DFT results

m-ZrO<sub>2</sub>, substitutional N on the O site paired with the F interstitial (N<sub>O</sub>–F<sub>i</sub>)
functional: HSE06 hybrid DFT
remark: N_O–F_i(+3) can rearrange into a lower defect; the host may rearrange around N_O–F_i(+3); N_O–F_i can rearrange into a lower defect
metastable transition level above valence band (+3/+2): 1.95 eV
metastable transition level below conduction band (+3/+2): 3.25 eV

monoclinic HfO<sub>2</sub> in P2<sub>1</sub>/c, No. 14, substitutional N on the O site paired with substitutional Ti on the Hf site (NO–TiHf)
functional: HSE06 hybrid DFT
metastable transition level above valence band (0/-1): 1.73 eV
metastable transition level below conduction band (0/-1): 3.96 eV

h-BN in P63/mmc, C on N's site next to a vacancy of B
functional: r2SCAN meta-GGA
remark: C_N–v_B(0) can rearrange into a lower defect; C_N–v_B can rearrange into a lower defect
metastable transition level above valence band (0/-1): 2.07 eV

Hf1 O4 Zr1 in Pc, No. 7, substitutional Sr on the Hf site paired with substitutional Ta on the Hf site (SrHf–TaHf), an ordered alloy
functional: HSE06 hybrid DFT
remark: the host may rearrange around Sr_Hf–Ta_Hf(+1)
metastable transition level above valence band (+1/0): 1.27 eV
metastable transition level below conduction band (+1/0): 4.31 eV